Simulation summary

Crystal  Symmetry  Functional  Result
TiScO3  R-3  DFT-HSE06  sizes of the largest moments within atomic spheres (Ti) 0.68 μB
NiCoAs  Pnma  DFT-r2SCAN  volume 12.0 Å³/atom